Computed values

NiMgCl4 (R-3m) by r2SCAN+U -> unit-cell volume (hexagonal axes) 399.1 Å³, number of atoms in the cell 18
Lu2CBr2 (P-3m1) by HSE06+D3 -> unit cell volume (Z = 1) 107.4 Å³, volume per atom 21.48 Å³